Computed values

formula & symmetry & method & remark & bulk modulus [GPa] \\
\hline
ScHf$_2$ZrAs$_4$ & #10 & DFT (r2SCAN) & - & 120 \\
Na$_4$MgSi$_2$Te$_6$ & #5 & r²SCAN+rVV10 & - & 26 \\
columbite-type CdV$_2$O$_6$ & - & DFT (r2SCAN) & - & 134 \\
Mg$_2$Ag$_3$Zn$_2$ & #12 & DFT (r2SCAN) & - & 80 \\
Cs$_2$MnF$_4$ & #139 & DFT (r2SCAN) & not the ground state & 38 \\
LiTlO & #59 & DFT (PBEsol) & - & 33 \\
Sc6Ru5Zn & Immm & DFT (r2SCAN) & - & 138 \\
Ba$_3$Ga$_2$Sn$_2$ & #71 & DFT (r2SCAN) & - & 34 \\